Simulation summary

At the SevenNet-0 (machine-learned potential) level, Zr5Sc (Cm, no. 8) shows a cell volume V (Z = 2) of 282.6 Å³.
At the DFT-r2SCAN level, MgRh6Si3Sb (P-6m2) shows a cell volume V of 164.0 Å³ and a number of atoms in the cell of 11.